Q: What does HSEsol give for TlAg3Cu4Al8Te16 (I-4)?
A: The magnetic moment is 0.00 μB per formula unit.

Q: What does r2SCAN+rVV10 give for IrAsS (Pca21)?
A: The magnetic moment is 0.00 μB per formula unit.

Q: What does r2SCAN+U give for Sr2FeReO6 (C2/m)?
A: The magnetic moment is 3.0 μB per formula unit.

Task: estimate the r2SCAN+rVV10 result for antiperovskite Ag3SBr.
Answer: magnetic moment 0.00 μB per formula unit

Task: estimate the TM result for CrFePt2 (Pmm2) (remark: not the ground state; doubtful).
Answer: magnetic moment 2.01 μB per formula unit

Q: What does r²SCAN give for Ba2MnIF5 (Immm)?
A: The magnetic moment is 0.00 μB per formula unit.

Task: estimate the r²SCAN result for La3PbH (Pm-3m).
Answer: magnetic moment 1.71 μB per formula unit

Task: estimate the r²SCAN result for W2NiC2 (Imm2) (remark: the magnetic order is undecided).
Answer: magnetic moment 0.32 μB per formula unit